[r2SCAN+rVV10 with HSE06 band edges] Pn-3m SiC2N4(100) on Ibam Ba2ZnAs2(010): barrier height for holes going from the film to the substrate = -3.09 eV, barrier height for electrons going from the substrate to the film = 1.36 eV
[r2SCAN+rVV10] monoclinic K₂TeBr₆: shear modulus = 5.7 GPa, modulus of elasticity in tension = 15.1 GPa, transverse contraction ratio = 0.33, volumetric mass density = 3.83 g/cm³, bulk modulus B = 14.7 GPa, universal anisotropy index (5G_V/GR + KV/KR − 6) = 1.1
[r²SCAN] Sr₈Cr₃N₈ in No. 12: shortest Cr–N bond length = 1.70 angstrom, shortest Sr–N bond length = 2.53 angstrom
[r²SCAN] CeIr₂B₂C in No. 139: mean net atomic charge of Ce from Bader analysis = 1.77 e, mean net atomic charge of Ir from Bader analysis = -0.62 e, mean net atomic charge of B from Bader analysis = 0.85 e, mean net atomic charge of C from Bader analysis = -2.23 e
[r2SCAN with HSE06 band edges] CuMg₂GaSe₄ in No. 121, vacancy on the selenium sublattice, optimal growth conditions for forming the defect: formation energy (EF = Eg/2) = 2.46 eV
[DD-r2SCANH] SnZrCl₆ in No. 148: calculated bandgap energy = 4.09 eV
[r2SCAN+U and HSE06] Sr₂Fe₂O₅ in No. 46: electronic dielectric constant = 4.36, lattice contribution to the static dielectric constant = 14.0, refractive index = 2.09, birefringence = 0.072, sub-bandgap reflectance = 0.124, electronic polarizability αe = 15.4 Å³ per formula unit
[HSE] CoNi₃ in No. 187, +1.5% (0001) biaxial strain, out-of-plane dimension fixed: calculated bandgap energy = 0.00 eV
[r2SCAN+U] CuRhTeO₆ in No. 15: mean net atomic charge of Cu from Bader analysis = 1.34 e, mean net atomic charge of Rh from Bader analysis = 1.64 e, mean net atomic charge of Te from Bader analysis = 3.33 e, mean net atomic charge of O from Bader analysis = -1.05 e
[TM] SrMgAu₂Ge₂ in No. 164: electronic density of states near the Fermi level (within about 0.2 eV) = 0.366 states/eV per atom
[r²SCAN] MnFe3Co4 in P4/mmm: resistivity × MFP, worst axis = 15.9 ×10⁻¹⁶ Ω m², current spin polarisation P = 93 %
[r²SCAN] Sc4Au2ZnGa in R-3m: real part of the dielectric constant at a wavelength of 633 nm = 4.8, imaginary part of the dielectric function at 633 nm = 12